Calculated properties

Formula & Symmetry & Theory & Result \\
\hline
YSc2Hf3N6 & No. 12 & PBEsol & density of states within about 0.4 eV of the Fermi level 0.233 states/eV per atom \\
cubic ZrRu(100) grown on cubic In2O3(100) & - & r2SCAN+rVV10 & shortest distance across 1.99 Å \\